First-principles data

* Al1 Co1 Nd2 O6 (space group P2₁/c, No. 14): r2SCAN+U (remark: 4f moments left out) net magnetization 0.00 Bohr magnetons per atom
* CoPS (space group Pmn21): DFT-PBE net magnetization 0.00 Bohr magnetons per atom
* GeSi2N4 (space group P21/m), (010) surface, 7.4 Å film: PBE+D3(BJ) computed E_g (direct) 1.028 eV
* Ni4 Th2 Zr1 (space group Immm, No. 71), (010) facet, no spin: DFT-PBE γ_surf 0.76 J/m²
* ThCr2Si2-type RbCo2Se2 (space group I4/mmm): DFT-r2SCAN (remark: the magnetic order is undecided) unsigned degree of spin polarisation at E_F 0.0 %
* Ga2PAs (space group R-3m): GFN1-xTB (tight binding) bulk modulus B_0 74 GPa
* C1 N1 Sc1 Ti1 (space group R3m, No. 160): isotropic Eliashberg theory in PBEsol T_c (isotropic Migdal–Eliashberg) 0.0 K
* Cd2 Ge1 Se4 (space group I4̄, No. 82): r2SCAN+rVV10 energy relative to the most stable decomposition products -4 meV atom⁻¹
* CsK3Sn4 (space group Cmcm): DFT-r2SCAN volumetric mass density 2.82 g/cc, E_coh per atom 2.36 eV/atom
* C2 Nb1 Ti1 (space group P3̄m1, No. 164): MACE-MPA-0 (machine-learned potential) G_VRH 115.9 GPa, polycrystalline Young's modulus (Hill) 302.6 GPa, second-order elastic constant C11 401.6 GPa, second-order elastic constant C12 170.4 GPa, second-order elastic constant C13 176.4 GPa, second-order elastic constant C33 491.3 GPa
* Al2 C2 Th1 (space group P3̄m1, No. 164), wavelength: 633, thickness: 10: DFT-r2SCAN minimum plasma frequency over polarization directions 1.80 eV, energy width ΔE of the transparent range above the lowest plasmon resonance 0.00 eV, 633 nm reflectivity 31 %, negative of the ratio of the real to the imaginary part of the permittivity at 633 nm 0.00, L* colour parameter 69, a* (+ red, − green) -5
* ZnSiN2 (space group P3m1), -1% biaxial strain in the (10-10) plane: PBE+D3(BJ) computed electronic band gap 0.89 eV
* Cs1 H1 N2 Si1 (space group C2/c, No. 15): r2SCAN+rVV10 mean atomic volume 15.2 Å³ per atom
* O8 Se2 Sr1 Tl2 (space group R3̄m, No. 166): DFT-r2SCAN net magnetization 0.00 Bohr magnetons per atom
* Ge2 Ir2 La1 (space group P4/nmm, No. 129): DFT-r2SCAN net magnetization 0.00 Bohr magnetons per atom
* O5 P1 Re1 (space group P1̄, No. 2): DFT-r2SCAN maximum magnetic moment on an individual atom 0.85 μB, magnetic polarization J 0.00 T, E(lowest non-FM order) − E(FM) -44 meV per magnetic atom